Calculations on monoclinic Ba3Rh4Cu2 in C2/m, monoclinic with DFT-r2SCAN yield a field gradient Vzz (Cu) of 4.55 ×10²¹ V/m², a field gradient's asymmetry (Cu) of 0.68, a quadrupole coupling size (Cu) of 24.2 MHz and a highest NQR line (Cu) of 13.0 MHz.

Calculations on monoclinic Ba3Pd2Ge4 in C2/m, monoclinic with DFT-r2SCAN yield a field gradient Vzz (Pd) of 8.54 ×10²¹ V/m², a field gradient's asymmetry (Pd) of 0.90, a quadrupole coupling size (Pd) of 136 MHz and a highest NQR line (Pd) of 36.7 MHz.

Calculations on Ti4SbAsN2 in P-6m2 with DFT-r2SCAN yield a field gradient Vzz (Sb) of -20.5 ×10²¹ V/m², a field gradient's asymmetry (Sb) of 0.00, a quadrupole coupling size (Sb) of 269 MHz, a highest NQR line (Sb) of 80.7 MHz, a field gradient Vzz (As) of -9.54 ×10²¹ V/m² and a field gradient's asymmetry (As) of 0.00.

Calculations on monoclinic Na3MnCr2S6 in C2/m, monoclinic with DFT-r2SCAN yield a field gradient Vzz (Mn) of -3.66 ×10²¹ V/m², a field gradient's asymmetry (Mn) of 0.21, a quadrupole coupling size (Mn) of 29.2 MHz, a highest NQR line (Mn) of 8.68 MHz, a field gradient Vzz (Cr) of 1.39 ×10²¹ V/m² and a field gradient's asymmetry (Cr) of 0.56.

Calculations on monoclinic La2Sc3Ga4 in P21/c, monoclinic with DFT-r2SCAN yield a field gradient Vzz (La) of -8.04 ×10²¹ V/m², a field gradient's asymmetry (La) of 0.94, a quadrupole coupling size (La) of 40.0 MHz and a highest NQR line (La) of 7.77 MHz.

With DFT-r2SCAN, we obtain for monoclinic Ba9PdPt3 in P21/m, monoclinic a field gradient Vzz (Pd) of -4.95 ×10²¹ V/m², a field gradient's asymmetry (Pd) of 0.59, a quadrupole coupling size (Pd) of 79.0 MHz and a highest NQR line (Pd) of 22.4 MHz.

Calculations on monoclinic Rh2Zn2Al7 in C2/m, monoclinic with DFT-r2SCAN yield a field gradient Vzz (Rh) of 2.32 ×10²¹ V/m², a field gradient's asymmetry (Rh) of 0.29, a field gradient Vzz (Zn) of 3.64 ×10²¹ V/m², a field gradient's asymmetry (Zn) of 0.54, a quadrupole coupling size (Zn) of 10.8 MHz and a highest NQR line (Zn) of 3.07 MHz.

Calculations on rhombohedral NaPuTeSe in R3m, rhombohedral with r2SCAN+rVV10 yield a field gradient Vzz (Na) of -0.053 ×10²¹ V/m², a field gradient's asymmetry (Na) of 0.33, a quadrupole coupling size (Na) of 0.132 MHz, a highest NQR line (Na) of 0.067 MHz, a field gradient Vzz (Te) of 3.02 ×10²¹ V/m² and a field gradient's asymmetry (Te) of 0.64.

Calculations on tetragonal Mg2NiRh in P4/mmm, tetragonal with DFT-r2SCAN yield a field gradient Vzz (Mg) of 0.67 ×10²¹ V/m², a field gradient's asymmetry (Mg) of 0.68, a quadrupole coupling size (Mg) of 3.24 MHz, a highest NQR line (Mg) of 0.903 MHz, a field gradient Vzz (Ni) of 0.99 ×10²¹ V/m² and a field gradient's asymmetry (Ni) of 0.00.

With r2SCAN+rVV10, we obtain for ScAgBi2 in P4/nmm a field gradient Vzz (Sc) of -0.04 ×10²¹ V/m², a field gradient's asymmetry (Sc) of 0.00, a quadrupole coupling size (Sc) of 0.226 MHz, a highest NQR line (Sc) of 0.048 MHz, a field gradient Vzz (Ag) of 0.48 ×10²¹ V/m² and a field gradient's asymmetry (Ag) of 0.00.

Calculations on Zr2TaZn in Pmmm with DFT-r2SCAN yield a field gradient Vzz (Zr) of 1.82 ×10²¹ V/m², a field gradient's asymmetry (Zr) of 1, a quadrupole coupling size (Zr) of 7.75 MHz, a highest NQR line (Zr) of 2.05 MHz, a field gradient Vzz (Ta) of -17.6 ×10²¹ V/m² and a field gradient's asymmetry (Ta) of 0.83.

Calculations on orthorhombic LuZn2 in Imma, orthorhombic with DFT-r2SCAN yield a field gradient Vzz (Lu) of -8.60 ×10²¹ V/m², a field gradient's asymmetry (Lu) of 0.44, a quadrupole coupling size (Lu) of 726 MHz, a highest NQR line (Lu) of 152 MHz, a field gradient Vzz (Zn) of 5.38 ×10²¹ V/m² and a field gradient's asymmetry (Zn) of 0.01.